Simulation summary

Calculations on interstitial Bi in monoclinic Bi2MgO4 (C2/m) with DD-RSH-CAM yield a transition level above valence band (+3/-1) of 3.10 eV and a transition level below conduction band (+3/-1) of 0.97 eV.
With r²SCAN with HSE06 band edges, we obtain for Al on Sn's site in Cu6Zn3Sn3Se4S8 (Cm) (site 2a at 0.33 0 0.17) a transition level above valence band (0/-1) of 0.05 eV and a transition level below conduction band (0/-1) of 0.88 eV.